Computed values

- C18H8B2N4O4 in P-1: r2SCAN+rVV10 cell volume (Z = 1) 393.1 Å³